Compound	Symmetry	Case	Method	Calculated band gap [eV]
Hg5 Se5 Sn1 Te1	P2/m	at 3 GPa	HSE06	0.0
Ga4 La1 Ti2	-	(100)-oriented film, about 14 Å thick (on the ordered crystal's own axes), with In for the outermost Ga	HSE06	0.0
RaGdCuS3	Cmcm	-	HSE06	2.2
Mg1 S6 Ta2	C2/m	-	B1WC	2.4